We ran LDA+U on NiC2N2SeS (Cm, monoclinic) (up-up-down magnetic order) (remark: doubtful) and found that its energy relative to the parallel start is 4.184 meV per Ni atom.